Simulation summary

trigonal Ru<sub>3</sub>BeO in No. 156 | r²SCAN | conventional cell volume (Z = 8): 436.8 Å³